DFT results

Fe2H2Br7 [P1, triclinic] by r²SCAN+U+rVV10 → volume of the conventional unit cell (Z = 1) 299.0 Å³, volume per atom 27.18 Å³
Ti2Ni2Sn [P42/mnm, tetragonal] by r2SCAN → volume of the conventional unit cell (20 atoms) 293.6 Å³
MgGa2SnN4 [Fmm2, orthorhombic] by HSE06 → volume of the conventional unit cell 400.7 Å³, number of formula units Z 4
SnSi2 [P-3m1] by PBE → volume of the conventional unit cell 151.5 Å³, number of formula units Z 2
CuAu-ordered CuInS2 [P-4m2] by HSE06 → volume of the conventional unit cell (4 atoms) 86.12 Å³
ZnO [P42/mmc] by PBEsol → volume of the conventional unit cell (Z = 2) 47.65 Å³, volume per atom 11.91 Å³
Cu2Ti3O7 [P-1] by r2SCAN → volume of the conventional unit cell 294.2 Å³, number of atoms in the cell 24
ZrTa [P-3m1, trigonal] by PET-OMat-S (machine-learned potential) → volume of the conventional unit cell 82.87 Å³, number of formula units Z 2
TiRuRhAl [F-43m] by r2SCAN → volume of the conventional unit cell 221.1 Å³, number of atoms in the cell 16
O3-type potassium chromite by r²SCAN+U → volume of the conventional unit cell (hexagonal axes, Z = 3) 144.4 Å³
MgMoO3 [P-1, triclinic] by r2SCAN → volume of the conventional unit cell (10 atoms) 105.8 Å³, volume per atom 10.58 Å³
ordered In0.75Ga0.25N [Pm-3m, cubic] by PBEsol → volume of the conventional unit cell 95.40 Å³, number of atoms in the cell 8, volume per atom 11.92 Å³
ordered Hf0.25Zr0.75S2 [P1, triclinic] by GFN1-xTB (tight binding) → volume of the conventional unit cell (12 atoms) 254.1 Å³
ordered Zr0.5Hf0.5Mo2N3 [P-3m1, trigonal] by PW91 → volume of the conventional unit cell (12 atoms) 129.0 Å³
ordered Mg0.2Cd0.8S0.2Se0.8 [R3m, rhombohedral] by PBEsol0 → volume of the conventional unit cell (hexagonal axes, 30 atoms) 802.8 Å³
Ra2PbTeO6 [Fm-3m, cubic] by HSE06 → volume of the conventional unit cell (40 atoms) 667.8 Å³
lithium iodide [P63/mmc, hexagonal] by PBE → volume of the conventional unit cell 108.4 Å³, number of formula units Z 2, volume per atom 27.11 Å³
HfTeH2 [R-3m] by r²SCAN+rVV10 → volume of the conventional unit cell (hexagonal axes) 350.1 Å³, number of atoms in the cell 24
ordered Mg0.5Hg0.25Zn0.25S [Pm, monoclinic] by PBEsol → volume of the conventional unit cell 178.6 Å³, number of atoms in the cell 8, volume per atom 22.33 Å³
Cr2Co2Ni3Pt [Fmmm, orthorhombic] by PET-OMat-S (machine-learned potential) → volume of the conventional unit cell 375.9 Å³, number of formula units Z 4
YCuS2 [Pnma, orthorhombic] by PBE → volume of the conventional unit cell (16 atoms) 334.9 Å³
Mn4Sn2P [I4/mcm, tetragonal] by PBE → volume of the conventional unit cell 428.4 Å³, number of atoms in the cell 28
NbWS3Se [P1, triclinic] by GFN1-xTB (tight binding) → volume of the conventional unit cell 100.3 Å³, number of formula units Z 1, volume per atom 16.71 Å³
Sr2CdO3 [Immm] by MACE-MPA-0 (machine-learned potential) → volume of the conventional unit cell 202.8 Å³, number of atoms in the cell 12